Calculated properties

Crystal	Theory	Remark	Allen-Feldman thermal conductivity at 300 K [W/(m K)]	Thermal diffusivity at 300 K [mm²/s]
amorphous Si12Te80Se8	r²SCAN+rVV10	a learned potential made the glass; this method failed its lab check; its conductivities tend to be low	0.129	0.117
amorphous Hf0.76Zr0.17Y0.07O0.843N0.748	r²SCAN+rVV10	a learned potential made the glass; this method failed its lab check; its conductivities tend to be low	0.815	0.337
amorphous 74ZnO·26MgO	r²SCAN+rVV10	a learned potential made the glass; this method failed its lab check; its conductivities tend to be low	0.810	0.298
amorphous Sb35Ge15Se50	r²SCAN+rVV10	a learned potential made the glass; this method failed its lab check; its conductivities tend to be low	0.161	0.121
amorphous Ge14Te46Se40	r²SCAN+rVV10	a learned potential made the glass; this method failed its lab check; its conductivities tend to be low	0.128	0.107
amorphous 75HfO2-16TiO2-9SrO (mol%)	r²SCAN+rVV10	a learned potential made the glass; this method failed its lab check; its conductivities tend to be low	0.810	0.324
amorphous Ta77Al23 oxide	r²SCAN+rVV10	a learned potential made the glass; this method failed its lab check; its conductivities tend to be low	0.657	0.303
amorphous 75SnO2·16.2In2O3·8.8Ga2O3	r²SCAN+rVV10	a learned potential made the glass; this method failed its lab check; its conductivities tend to be low	0.820	0.329
amorphous Ge38Ga29Se33	r²SCAN+rVV10	a learned potential made the glass; this method failed its lab check; its conductivities tend to be low	0.301	0.187
amorphous 42.5B2O3-24.2Al2O3-33.3SiO2 (mol%)	r²SCAN+rVV10	a learned potential made the glass; this method failed its lab check; its conductivities tend to be low	0.775	0.423